First-principles data

| Compound | Symmetry | Case | Method | Remark | ΔH$_{f}$ (E$_{F}$ = E$_{VBM}$ + E$_{g}$/2) [eV] |
|---|---|---|---|---|---|
| Pd$_{3}$Ta$_{2}$Se$_{8}$ | Pbam, #55 | Ta vacancy defect (Vac$_{Ta}$), growth conditions giving the lowest defect formation energy | r2SCAN with HSE06 band edges | - | 2.62 |
| Cd$_{4}$TeSe$_{3}$ | P$\bar{4}$3m, #215 | H interstitial (H$_{i}$), growth conditions giving the lowest defect formation energy | r2SCAN+rVV10 with HSE06 band edges | - | 1.36 |
| skutterudite iridium triphosphide | - | S on the P site (S$_{P}$), growth conditions giving the lowest defect formation energy | r2SCAN with HSE06 band edges | - | 0.95 |
| GaNbO4 | C2/m | N on O's site, site 4i at 0.36 0 0.3, in the growth that favours it most | r2SCAN with HSE06 band edges | - | 2.36 |
| CuLaTeS | P2$_{1}$/c, #14 | H interstitial (H$_{i}$), growth conditions giving the lowest defect formation energy | r2SCAN with HSE06 band edges | - | 1.73 |
| orthorhombic silver gallium sulfide | - | Eu on the Ag site (Eu$_{Ag}$), growth conditions giving the lowest defect formation energy | r2SCAN with HSE06 band edges | further charges may be stable | 1.10 |
| GaInO$_{3}$ | R$\bar{3}$, #148 | In antisite on the Ga site (In$_{Ga}$), growth conditions giving the lowest defect formation energy | r2SCAN with HSE06 band edges | - | 0.37 |
| breyite (CaSiO3) | P-1 | Si vacancy, site 2i at 0.27 0.77 0.98, in the growth that favours it most | r2SCAN with HSE06 band edges | further charges may be stable | 3.43 |